First-principles data

[r2SCAN+U] Sr4TiMo3O12 (space group P2/m): DOS effective mass m_d* of the conduction band = 2.6 m_e, N_c at 300 K = 1.1e+20 per cm³, CB1–CB2 separation within the CBM spin channel = 0.21 eV, hole eff. mass = 3.6 m_e, valence band DOS mass = 6.0 m_e, N_v at 300 K = 3.7e+20 per cm³
[DFT-r2SCAN] SrV2O6 (strontium metavanadate) (space group P-31m, #162): DOS effective mass m_d* of the conduction band = 7.1 m_e, N_c at 300 K = 4.7e+20 per cm³, splitting between the lowest and second-lowest conduction bands = 0.58 eV, hole eff. mass = 1.6 m_e, valence band DOS mass = 2.0 m_e, N_v at 300 K = 6.9e+19 per cm³
[r2SCAN+rVV10] RbBCl3 (space group Pnnm, #58): DOS effective mass m_d* of the conduction band = 2.4 m_e, N_c at 300 K = 9.5e+19 per cm³, splitting between the lowest and second-lowest conduction bands = 0.00 eV, hole eff. mass = 4.3 m_e, valence band DOS mass = 7.4 m_e, N_v at 300 K = 5e+20 per cm³
[DFT-r2SCAN] RbLaCdO3 (space group P2_1/m, #11): DOS effective mass m_d* of the conduction band = 0.63 m_e, N_c at 300 K = 1.2e+19 per cm³, splitting between the lowest and second-lowest conduction bands = 1.66 eV, hole eff. mass = 5.8 m_e, valence band DOS mass = 13 m_e, N_v at 300 K = 1.2e+21 per cm³
[r2SCAN+rVV10] Ba4NpS6 (space group R-3c, #167): DOS effective mass m_d* of the conduction band = 4.2 m_e, N_c at 300 K = 2.1e+20 per cm³, CB1–CB2 separation within the CBM spin channel = 0.01 eV, energy of the opposite-spin conduction band minimum above the CBM = 0.65 eV, hole eff. mass = 2.5 m_e, valence band DOS mass = 1.5 m_e
[DFT-r2SCAN] K3CePu2O9 (space group Cm, #8): DOS effective mass m_d* of the conduction band = 8.1 m_e, N_c at 300 K = 5.7e+20 per cm³, CB1–CB2 separation within the CBM spin channel = 0.13 eV, energy of the opposite-spin conduction band minimum above the CBM = 0.60 eV, hole eff. mass = 6.2 m_e, valence band DOS mass = 8.4 m_e
[DFT-r2SCAN] NaEuTiNbO6F (space group Imma, #74): DOS effective mass m_d* of the conduction band = 3.9 m_e, N_c at 300 K = 1.9e+20 per cm³, CB1–CB2 separation within the CBM spin channel = 0.02 eV, energy of the opposite-spin conduction band minimum above the CBM = 2.87 eV, hole eff. mass = 2.1 m_e, valence band DOS mass = 2.6 m_e
[DFT-r2SCAN] BaZnSbF7 (space group P2_1/c, #14): DOS effective mass m_d* of the conduction band = 6.7 m_e, N_c at 300 K = 4.4e+20 per cm³, splitting between the lowest and second-lowest conduction bands = 0.00 eV, hole eff. mass = 3.1 m_e, valence band DOS mass = 3.8 m_e, N_v at 300 K = 1.8e+20 per cm³
[r2SCAN+U+rVV10] CrBr2F2 (space group Cmmm): DOS effective mass m_d* of the conduction band = 2.3 m_e, N_c at 300 K = 8.9e+19 per cm³, CB1–CB2 separation within the CBM spin channel = 0.09 eV, hole eff. mass = 0.11 m_e, valence band DOS mass = 3.0 m_e, N_v at 300 K = 1.3e+20 per cm³
[r2SCAN+rVV10] NaAgZn2Cl6 (space group C2/c, #15): DOS effective mass m_d* of the conduction band = 0.39 m_e, N_c at 300 K = 6.1e+18 per cm³, splitting between the lowest and second-lowest conduction bands = 1.39 eV, hole eff. mass = 4.3 m_e, valence band DOS mass = 4.4 m_e, N_v at 300 K = 2.3e+20 per cm³
[DFT-r2SCAN] Ba3MgTaNbO9 (space group P3m1, #156): DOS effective mass m_d* of the conduction band = 1.0 m_e, N_c at 300 K = 2.7e+19 per cm³, splitting between the lowest and second-lowest conduction bands = 0.09 eV, hole eff. mass = 2.1 m_e, valence band DOS mass = 7.0 m_e, N_v at 300 K = 4.6e+20 per cm³
[r2SCAN+rVV10] RbNaLa2Br8 (space group P2/m, #10): DOS effective mass m_d* of the conduction band = 23 m_e, N_c at 300 K = 2.7e+21 per cm³, splitting between the lowest and second-lowest conduction bands = 0.06 eV, hole eff. mass = 13 m_e, valence band DOS mass = 14 m_e, N_v at 300 K = 1.3e+21 per cm³